First-principles data

Hf1 In1 Rh1 Ru1 [F-43m] was studied in r2SCAN, where its formation energy per atom equals -0.74 eV atom⁻¹.
Cl6 Cs2 Cu1 Ru1 [P-3m1] was studied in r2SCAN+rVV10, where its formation energy per atom equals -1.46 eV atom⁻¹.
Within PBEsol, Mg6 N1 Zn2 [P4/mmm] is found to have a formation energy per atom of -0.22 eV atom⁻¹.
Within r2SCAN, Al1 Ca3 Zn8 [R3m] is found to have a formation energy per atom of -0.20 eV atom⁻¹.
Within r2SCAN, Be1 Ga2 N4 Si1 [I-4] is found to have a formation energy per atom of -1.00 eV atom⁻¹.
Within r2SCAN, a randomly mixed alloy of (GaxAl1−x)2O3 (x = 0.75) [R-3c] is found to have a formation energy per atom of -2.37 eV atom⁻¹.
Al2 Cu1 Sr1 [Cmcm] was studied in r2SCAN, where its formation energy per atom equals -0.33 eV atom⁻¹.
O3 U1 [P212121] was studied in r2SCAN, where its formation energy per atom equals -3.22 eV atom⁻¹. Experiment gives O3 U1 (β, orthorhombic) a formation enthalpy of -291.8 kcal/mol, or -3.163 eV/atom.
Al1 N2 Y1 [Pmc21] was studied in r2SCAN, where its formation energy per atom equals -1.56 eV atom⁻¹.
Within r2SCAN+rVV10, Fr2 Hg1 Po1 S1 [P21/m] is found to have a formation energy per atom of -0.85 eV atom⁻¹.
Cr3 Se6 Sn2 [C2/m] was studied in r2SCAN, where its formation energy per atom equals -0.62 eV atom⁻¹.
Within r2SCAN+U, O7 V3 [C2/c] is found to have a formation energy per atom of -2.35 eV atom⁻¹. In the lab, O7 V3 (C2/c) shows a formation enthalpy of -2327.9 kJ/mol, or -2.4127 eV/atom (298 K).
Within r2SCAN, Ag1 Ba1 In6 [P4/mmm] is found to have a formation energy per atom of -0.35 eV atom⁻¹.
Mo1 N2 Nb1 [P63/mmc] was studied in TM, where its formation energy per atom equals -0.88 eV atom⁻¹.
Within AM05, ZrSi2C3 [Imm2] is found to have a formation energy per atom of -0.03 eV atom⁻¹.
Sb2 Se6 Tl3 Y1 [C2/m] was studied in r2SCAN+rVV10, where its formation energy per atom equals -0.79 eV atom⁻¹.
Within r2SCAN, As4 Sc3 Y1 [Cmmm] is found to have a formation energy per atom of -1.63 eV atom⁻¹.
BaMg2Al2 [I4/mmm] was studied in r2SCAN, where its formation energy per atom equals -0.17 eV atom⁻¹.
Within LDA, Al1 In1 La1 Y1 [F-43m] is found to have a formation energy per atom of -0.46 eV atom⁻¹.
Ti2ReO6 [P21/c] was studied in r2SCAN+U, where its formation energy per atom equals -2.72 eV atom⁻¹.
Al2 Ca1 Ni2 Pt1 [Cmmm] was studied in PBEsol, where its formation energy per atom equals -0.69 eV atom⁻¹.
Sc8CAs3Te4 [R-3m] was studied in r2SCAN, where its formation energy per atom equals -1.37 eV atom⁻¹.
O6 Sb1 Sr1 V1 [P-1] (ordered, space group P-1, 67% unlike pairs) was studied in SCAN+rVV10 (remark: doubtful: it includes the strain energy of another functional's geometry), where its formation energy per atom equals -2.43 eV atom⁻¹.
MgMnP4O12 [C2/c] was studied in r2SCAN+U, where its formation energy per atom equals -2.56 eV atom⁻¹.
Au1 Sb1 Sn1 [F-43m] was studied in PBEsol, where its formation energy per atom equals -0.07 eV atom⁻¹.
A random alloy of Ta2V0.917Mg0.083O6 [P42/mnm] was studied in r2SCAN+U, where its formation energy per atom equals -3.05 eV atom⁻¹.
As2 Cu2 Y1 [P-3m1] was studied in PBEsol, where its formation energy per atom equals -0.63 eV atom⁻¹.
Within r2SCAN, O6 Rb1 Sb1 W1 [Ima2] is found to have a formation energy per atom of -2.08 eV atom⁻¹.
Within r2SCAN, LN-type ZnSnO3 is found to have a formation energy per atom of -1.74 eV atom⁻¹.
Within r2SCAN+rVV10, Br5 Cd1 In2 Rb1 [I4/mcm] is found to have a formation energy per atom of -1.11 eV atom⁻¹.
Mn1 Na1 O4 V1 [Pnma] was studied in r2SCAN+U, where its formation energy per atom equals -2.33 eV atom⁻¹.
Ba1 Sb1 Sc1 [P4/nmm] was studied in r2SCAN+rVV10, where its formation energy per atom equals -0.98 eV atom⁻¹.